Calculations on Ca2MgPtO6 (P2_1/c, monoclinic) with r2SCAN meta-GGA yield a log moment slope with log volume of 0.11 and a hydrostatic bulk modulus of 145 GPa.